1. Sc4Rh3Pd [R-3m]: r²SCAN average interband dielectric loss factor ε″ over the 800–2500 nm band 26
2. Ga4P3As [Amm2]: GGA-PBEsol lowest optical phonon frequency at Γ (imaginary shown as negative) 65.69 cm-1, κ_l,avg (300 K) 40.53 W/(m K), κ_l,avg (300 K, no isotope scattering) 41.87 W/(m K)
3. BaNd2ZnS5 [I4/mcm]: r²SCAN high-frequency dielectric constant ε_∞ 6.43, lattice contribution to the permittivity ε_latt 13.9, optical refractive index 2.53, birefringence magnitude 0.051, below-bandgap Fresnel reflectance 0.189, electronic dipole polarizability 32.6 Å³ per formula unit
4. hexagonal Na₆WP₄ [P6₃mc]: r²SCAN Na root mean square displacement (1D RMSD) at 0 K 0.073 Å, W root mean square displacement (1D RMSD) at 0 K 0.032 Å, P root mean square displacement (1D RMSD) at 0 K 0.056 Å
5. orthorhombic Rb₂BaSnSb₂ [Pmc2₁]: r²SCAN+rVV10 calculated SOC-corrected minimum direct gap 0.34 eV
6. orthorhombic La₃ScSi₂ [Immm]: r²SCAN crystal density 5.13 g/cm3
7. orthorhombic K₂PbCl₄ [Pbam]: r²SCAN+rVV10 average Bader charge of K 0.86 e, average Bader charge of Pb 1.32 e, average Bader charge of Cl -0.76 e
8. orthorhombic Sr₃IrZn [Pmmn]: r²SCAN ω_p 3.16 eV, root-mean-square Fermi velocity 4.62 ×10⁵ m/s, ρ_0 × λ 24.1 ×10⁻¹⁶ Ω m², plasma frequency along the direction where it is lowest 2.58 eV, maximum plasma energy ħω_p 3.85 eV, product of bulk resistivity and mean free path (ρ_0λ) along the optimal axis 17.5 ×10⁻¹⁶ Ω m²
9. half-Heusler MgCuSb [F-43m]: r²SCAN formation energy -0.34 eV per atom
10. tetragonal Ca₂MgZn₄Ga₃ [P-4m2]: r²SCAN free-carrier plasma energy without interband screening 5.75 eV, lowest principal unscreened plasma frequency 5.51 eV, lowest bulk plasmon energy 12.61 eV, opaque-surface solar absorptance α_sol 35 %, daylight transmission at 10 nm thickness 24 %, hyperbolic bandwidth 0.00 eV
11. orthorhombic WMn₂B₄ [Immm]: r²SCAN absorptive part of the interband relative permittivity at 0.5 eV 50, absorptive part of the interband relative permittivity at 0.75 eV 41, absorptive part of the interband relative permittivity at 1 eV 36, absorptive part of the interband relative permittivity at 1.25 eV 31, absorptive part of the interband relative permittivity at 1.5 eV 27, absorptive part of the interband relative permittivity at 2 eV 22
12. triclinic C₄H₂₀Cl₆Ir₂O₆ [P-1], under uniaxial strain of +1.5% in the [100] direction: HSE06+D3 calculated band-gap energy 3.75 eV
13. Ca6Bi2AsP [P21/c], Ca vacancy, site 4e at 0.36 0.2 0.05: r²SCAN+rVV10 with HSE06 band edges number of unpaired electrons per defect of charge +3 1, number of unpaired electrons per defect of charge +2 0.00, number of unpaired electrons per defect of charge -1 1, number of unpaired electrons per defect of charge -2 0.00
14. FeB-type HfSi: r²SCAN root mean square displacement (RMSD) of Hf along the crystallographic a axis at 298 K 0.057 Å, root mean square displacement (RMSD) of Hf along the crystallographic b axis at 298 K 0.057 Å, rms thermal displacement of Hf atoms parallel to c at 298 K 0.054 Å, root mean square displacement (RMSD) of Si along the crystallographic a axis at 298 K 0.064 Å, root mean square displacement (RMSD) of Si along the crystallographic b axis at 298 K 0.059 Å, rms thermal displacement of Si atoms parallel to c at 298 K 0.063 Å
15. R-3m Ba3As2O8(01-12) on Cmcm AgCuS(010): r²SCAN+rVV10 interfacial work of separation 0.745 J m-2, shortest film–substrate distance 1.89 Å, interface dipole (ID) -1.50 eV
16. triclinic C₂₀H₃₀N₂O₆P₂ [P-1]: r²SCAN+rVV10 cell volume per atom 9.0 A^3/atom
17. rhombohedral In₃AlP₃Sb [R3m]: r²SCAN (remark: without LO-TO splitting) highest phonon wavenumber at q = 0 (without LO–TO splitting) 351 cm-1
18. CsCl-type MnPd, ε_biax = +1% in the (110) plane: GGA-PBEsol (remark: not the ground state) magnetization M 2.19 μB/atom
19. monoclinic Rb₂LaPuSe₄ [P2/m]: r²SCAN+rVV10 shifted to the HSE06 gap calculated offset of the absorption onset above the band gap 0.31 eV, photon energy hν at the 10 per micron onset of direct absorption 2.56 eV, 589 nm absorption coefficient due to k-conserving transitions 0.00 per μm, ideal solar cell efficiency for a 0.5 μm thick absorber with direct absorption only 12.2 %
20. monoclinic Sr₂HfMoO₆ [P2₁/c]: HSE calculated band-gap energy 1.48 eV
21. Cu₂HgSiTe₄(001) [I-42m] grown on Cu₃TaTe₄(100) [P-43m]: r²SCAN+rVV10 interfacial work of separation 0.79 J m-2, shortest film–substrate distance 2.57 Å, interface dipole (ID) 0.43 eV
22. GaAs, beryllium–zinc complex (Be_Ga–Zn_Ga): r²SCAN pairing energy for Be_Ga′ + Zn_Ga′ → (Be_Ga–Zn_Ga)′′ (> 0 is attractive) -0.28 eV
23. NiTa2S6 [C2/m], sheet, 2 layers: HSE12s (remark: doubtful) calculated band-gap energy 0.39 eV
24. rhombohedral Li₄HgN₂ [R-3m]: r²SCAN50 calculated lowest direct band-gap energy E_dir 4.770 eV